Calculated properties

Task: estimate the r²SCAN result for K3PtH5 [P4/mbm].
Answer: dE_g/dP -24.7 meV/GPa, calculated dE_g/d ln V 0.48 eV, calculated derivative of the smallest direct gap with respect to ln V -0.52 eV and bulk modulus B 19.5 GPa